Ag2ZnSiSe2Te2 (space group C2), -1% uniaxial strain along [100] by PBEsol (remark: doubtful: the gap is so narrow that the bands may be inverted) -> hole effective mass m<sub>h</sub>* harmonically averaged over directions 0.412 m_e
ZnCdBeTe<sub>2</sub>Se (space group No. 5) by r2SCAN -> hole effective mass m<sub>h</sub>* harmonically averaged over directions 0.291 m_e
87R-silicon carbide, +2.4% biaxial strain parallel to (0001), zero out-of-plane strain by GFN1-xTB (tight binding) (remark: doubtful: the result may have an error that comes from the set-up or the analysis) -> hole effective mass m<sub>h</sub>* harmonically averaged over directions 0.887 m_e [measured: unstrained SiC (α, P63mc): hole mass 1 m_e (weighted average)]
AlIn<sub>4</sub>As<sub>4</sub>Sb (space group No. 160) by r2SCAN (remark: doubtful: the gap is so narrow that the bands may be inverted) -> hole effective mass m<sub>h</sub>* harmonically averaged over directions 0.059 m_e